Simulation summary

crystal & symmetry & functional & result \\
\hline
C$_{26}$H$_{26}$F$_2$O$_2$Ti & C2 & r2SCAN+rVV10 & hole mass (at 23° from [101]) 5.3 m_e; hole mass (along b) 9.6 m_e; hole mass (at 21° from [10−1]) 12 m_e \\
cesium yttrium sulfide CsYS$_4$ & P4/nbm & r2SCAN+rVV10 & hole mass (in the ab plane) 0.34 m_e \\
thallium barium actinium oxide TlBa$_2$AcO$_5$ & Cmc2$_1$ & r2SCAN & hole mass (along a) 1.4 m_e; hole mass (along c) 3.4 m_e \\
iron hafnium tin oxide Fe$_2$HfSnO$_6$ & P1 & r2SCAN+U & hole mass (at 9° from [1−1−1]) 14 m_e; hole mass (at 16° from [1−11]) 16 m_e \\
C$_{26}$H$_{32}$CaN$_2$O$_{14}$P$_2$ & P$\bar{1}$ & r2SCAN+rVV10 & hole mass (along a) 2.4 m_e \\
barium calcium neptunium sulfide Ba$_2$CaNpS$_6$ & P2$_1$/c & r2SCAN+rVV10 & hole mass (along b) 4.7 m_e; hole mass (at 7° from c) 8.1 m_e; hole mass (at 7° from the normal to the bc plane) 24 m_e \\
C$_{20}$H$_{14}$Br$_4$N$_6$O$_6$ & P$\bar{1}$ & r2SCAN+rVV10 & hole mass (at 2° from [10−1]) 7.4 m_e; hole mass (at 7° from [101]) 17 m_e \\
silver manganese chloride Ag$_2$MnCl$_4$ & I$\bar{4}$2m & r2SCAN+U+rVV10 & hole mass (in the ab plane) 4.5 m_e; hole mass (along c) 2.6 m_e \\
cesium sodium copper arsenide CsNa$_2$Cu$_3$As$_2$ & R$\bar{3}$m & r2SCAN & hole mass (in the ab plane) 0.36 m_e; hole mass (along c) 1.6 m_e \\
fergusonite TbNbO$_4$ & - & r2SCAN & hole mass (at 19° from the normal to the ab plane) 1.3 m_e; hole mass (at 19° from a) 2.1 m_e; hole mass (along b) 7.1 m_e \\
BaGeO$_3$ & C2/c & r2SCAN & hole mass (at 5° from a) 1.4 m_e; hole mass (along b) 6.8 m_e; hole mass (at 5° from the normal to the ab plane) 17 m_e \\
C$_8$H$_7$N$_3$O & P2$_1$/c & r2SCAN+rVV10 & hole mass (at 16° from [101]) 2.7 m_e; hole mass (along b) 5.4 m_e \\